Computed values

Formula & Space group & Case & Functional & Result \\
\hline
HfRuIrGa & F$\bar{4}$3m, cubic & 99Ru Mössbauer parameters & r2SCAN & Ru IS vs. Ru metal -0.54 mm/s; Mössbauer quadrupole coupling of ruthenium 0.00 mm/s \\
Ta$_4$Ru$_2$N & Fd$\bar{3}$m, cubic & 99Ru Mössbauer parameters & r2SCAN & Ru IS vs. Ru metal 0.10 mm/s; Mössbauer quadrupole coupling of ruthenium 0.27 mm/s; main component V$_{zz}$ of the EFG tensor at Ru 3.49 ×10²¹ V/m²; quadrupole asymmetry parameter for ruthenium 0.00 \\
V$_2$RuRh & C2/m, monoclinic & 99Ru Mössbauer parameters & r2SCAN & Ru IS vs. Ru metal 0.08 mm/s; Mössbauer quadrupole coupling of ruthenium -0.13 mm/s; main component V$_{zz}$ of the EFG tensor at Ru -1.71 ×10²¹ V/m²; quadrupole asymmetry parameter for ruthenium 0.17 \\
Mn$_3$Ru & Cmcm, orthorhombic & 99Ru Mössbauer parameters & r2SCAN & Ru IS vs. Ru metal -0.12 mm/s; Mössbauer quadrupole coupling of ruthenium -0.02 mm/s; main component V$_{zz}$ of the EFG tensor at Ru -0.30 ×10²¹ V/m²; quadrupole asymmetry parameter for ruthenium 0.41 \\
BaRu4P12 & Im-3 & 99Ru Mössbauer spectrum & r2SCAN & Ru IS vs. Ru metal -0.26 mm/s; Mössbauer quadrupole coupling of ruthenium 0.55 mm/s; main component V$_{zz}$ of the EFG tensor at Ru 7.11 ×10²¹ V/m²; quadrupole asymmetry parameter for ruthenium 0.00 \\
RuSnCa$_2$O$_6$ & P2$_1$/c & 99Ru Mössbauer spectrum & r2SCAN & Ru IS vs. Ru metal -0.31 mm/s; Mössbauer quadrupole coupling of ruthenium 1.30 mm/s; main component V$_{zz}$ of the EFG tensor at Ru 16.7 ×10²¹ V/m²; quadrupole asymmetry parameter for ruthenium 0.05 \\
C$_{16}$H$_{22}$ORu & P$\bar{1}$, triclinic & 99Ru Mössbauer parameters & r2SCAN+rVV10 & Ru IS vs. Ru metal -0.33 mm/s; Mössbauer quadrupole coupling of ruthenium -0.76 mm/s; main component V$_{zz}$ of the EFG tensor at Ru -9.81 ×10²¹ V/m²; quadrupole asymmetry parameter for ruthenium 0.77 \\
Y$_3$RuZn & Fmmm, orthorhombic & 99Ru Mössbauer parameters & r2SCAN & Ru IS vs. Ru metal 0.14 mm/s; Mössbauer quadrupole coupling of ruthenium -0.93 mm/s; main component V$_{zz}$ of the EFG tensor at Ru -12.1 ×10²¹ V/m²; quadrupole asymmetry parameter for ruthenium 0.35 \\